First-principles data

When a BNd2Pd4Rh2(100) slab (space group P4/mmm, No. 123) is calculated with r²SCAN, the specific surface energy is 1.73 J/m2. We ran r2SCAN with HSE06 band edges on interstitial Ta in LuTaO4 (space group I41/a) (remark: further charges may be stable; From another starting structure this defect rearranged the whole cell, so a lower form exists, its energies are upper limits, and its levels may be wrong) and found that its (5+/3+) defect level above the top of the valence band is 3.60 eV, its (5+/3+) defect level below the bottom of the conduction band is 2.41 eV, its (3+/+) defect level above the top of the valence band is 3.90 eV, its (3+/+) defect level below the bottom of the conduction band is 2.11 eV, its (+/0) defect level above the top of the valence band is 4.76 eV and its (+/0) defect level below the bottom of the conduction band is 1.25 eV.